Simulation summary

Within r²SCAN (on a learned potential's structures, which DFT didn't relax again where its forces were small, with any size correction from that potential's own relaxations), CaGe(BO₃)₂ (No. 148) is found to have a 3D percolation barrier for vacancy-mediated O migration of 1.74 eV.